Simulation summary

HfTaIr6 [Fm-3m] by revTPSS (remark: doubtful: it includes the strain energy of another functional's geometry) -> energy of mixing from TaIr3 and HfIr3 in the Pm-3m structure -12.06 meV/atom